Computed values

Q: What does DFT-r2SCAN give for triclinic GdRuO4 (P-1)?
A: The bulk/shear modulus ratio is 2.40, the longitudinal sound velocity v_L is 5.94 km s⁻¹, the transverse wave speed c_T is 3.07 km s⁻¹, the Debye velocity is 3.44 km s⁻¹, the θ_D is 444 K and the minimum phonon thermal conductivity is 1.3 W/m·K.

Task: estimate the DFT-r2SCAN result for tetragonal CuAu7Al2 (I4/mmm) (remark: metallic, and in good metals electrons carry most of the heat).
Answer: bulk/shear modulus ratio 6.77, longitudinal sound velocity v_L 3.30 km s⁻¹, transverse wave speed c_T 1.16 km s⁻¹, Debye velocity 1.32 km s⁻¹, θ_D 151 K and minimum phonon thermal conductivity 0.46 W/m·K

Task: estimate the DFT-r2SCAN result for tetragonal Fe5GeB2 (I4/mcm) (remark: metallic, and in good metals electrons carry most of the heat).
Answer: bulk/shear modulus ratio 1.72, longitudinal sound velocity v_L 6.79 km s⁻¹, transverse wave speed c_T 3.89 km s⁻¹, Debye velocity 4.32 km s⁻¹, θ_D 591 K and minimum phonon thermal conductivity 1.7 W/m·K

Q: What does DFT-r2SCAN give for Ba2CaUO6 (P21/c)?
A: The bulk/shear modulus ratio is 2.29, the longitudinal sound velocity v_L is 5.00 km s⁻¹, the transverse wave speed c_T is 2.63 km s⁻¹, the Debye velocity is 2.94 km s⁻¹, the θ_D is 344 K and the minimum phonon thermal conductivity is 0.88 W/m·K.

Task: estimate the DFT-r2SCAN result for cubic Cu13CrSi3S16 (P-43n) (remark: metallic, and in good metals electrons carry most of the heat).
Answer: bulk/shear modulus ratio 2.44, longitudinal sound velocity v_L 5.67 km s⁻¹, transverse wave speed c_T 2.92 km s⁻¹, Debye velocity 3.27 km s⁻¹, θ_D 378 K and minimum phonon thermal conductivity 0.96 W/m·K

Task: estimate the r2SCAN+rVV10 result for Pb2PdBr6 (P21/c).
Answer: bulk/shear modulus ratio 2.54, longitudinal sound velocity v_L 2.59 km s⁻¹, transverse wave speed c_T 1.31 km s⁻¹, Debye velocity 1.47 km s⁻¹, θ_D 143 K and minimum phonon thermal conductivity 0.31 W/m·K

Task: estimate the r2SCAN+U result for rhombohedral YBi2FeO6 (R3).
Answer: bulk/shear modulus ratio 3.02, longitudinal sound velocity v_L 3.87 km s⁻¹, transverse wave speed c_T 1.85 km s⁻¹, Debye velocity 2.08 km s⁻¹, θ_D 256 K and minimum phonon thermal conductivity 0.72 W/m·K

Task: estimate the DFT-r2SCAN result for monoclinic Al2Se3 (Cc).
Answer: bulk/shear modulus ratio 1.44, longitudinal sound velocity v_L 4.08 km s⁻¹, transverse wave speed c_T 2.45 km s⁻¹, Debye velocity 2.71 km s⁻¹, θ_D 274 K and minimum phonon thermal conductivity 0.58 W/m·K

Task: estimate the r2SCAN+U result for triclinic AlVO3 (P-1).
Answer: bulk/shear modulus ratio 2.09, longitudinal sound velocity v_L 9.36 km s⁻¹, transverse wave speed c_T 5.06 km s⁻¹, Debye velocity 5.65 km s⁻¹, θ_D 798 K and minimum phonon thermal conductivity 2.4 W/m·K

Q: What does DFT-r2SCAN give for Sc8CoAg2 (C2/m) (remark: metallic, and in good metals electrons carry most of the heat)?
A: The bulk/shear modulus ratio is 2.02, the longitudinal sound velocity v_L is 5.04 km s⁻¹, the transverse wave speed c_T is 2.76 km s⁻¹, the Debye velocity is 3.07 km s⁻¹, the θ_D is 330 K and the minimum phonon thermal conductivity is 0.77 W/m·K.

Task: estimate the r2SCAN+rVV10 result for tetragonal AgHg2AlSe4 (I-42m).
Answer: bulk/shear modulus ratio 3.99, longitudinal sound velocity v_L 3.36 km s⁻¹, transverse wave speed c_T 1.46 km s⁻¹, Debye velocity 1.65 km s⁻¹, θ_D 164 K and minimum phonon thermal conductivity 0.39 W/m·K

Q: What does DFT-r2SCAN give for tetragonal SrRh4Zn8 (I4/mmm) (remark: metallic, and in good metals electrons carry most of the heat)?
A: The bulk/shear modulus ratio is 2.37, the longitudinal sound velocity v_L is 4.69 km s⁻¹, the transverse wave speed c_T is 2.44 km s⁻¹, the Debye velocity is 2.73 km s⁻¹, the θ_D is 324 K and the minimum phonon thermal conductivity is 0.85 W/m·K.